{"formula": "MgZrPd2", "sg": "P63/mmc", "xc": "r²SCAN", "cell volume V (8 atoms) [Å³]": 142.9}
{"formula": "3R-NbS2", "xc": "vdW-DF-cx", "cell volume V (hexagonal axes, Z = 3) [Å³]": 169.1, "volume per atom [Å³]": 18.79}